Computed values

intermetallic GdFe2 (Fd-3m) by PBEsol => shear modulus 40 GPa, Young's modulus 107 GPa
barium vanadium oxide (Ba2V5O9) (P4/mmm) by PBEsol => shear modulus 133 GPa, Young's modulus 328 GPa